formula; space group; case; theory; longest distance from Au to its first shell of neighbours [Å]
InAuI2; C2/m; -1% uniaxial strain along [100]; DFT-r2SCAN; 2.934